Formula; Symmetry; Theory; Remark; Result
amorphous H40N30B20Si10 at 2.261 g/cm³; -; r2SCAN+rVV10; a learned potential made the glass; "vibrational specific heat (harmonic, T = 500 K) 1.51 kJ/(kg K); vibrational specific heat (harmonic, T = 600 K) 1.69 kJ/(kg K)"
HfSnPtSe6; R3; rVV10; -; ΔH_f -0.58 eV per atom